Simulation summary

Compound & Space group & Case & Functional & Remark & Formation energy with Fermi level at valence band top (charge 0) [eV] & Formation energy with Fermi level at valence band top (charge -1) [eV] \\
\hline
BaNiO2 & Cmcm & C on O's site, in the growth that favours it most & r2SCAN with HSE06 band edges & further charges may be stable & 4.46 & 6.05 \\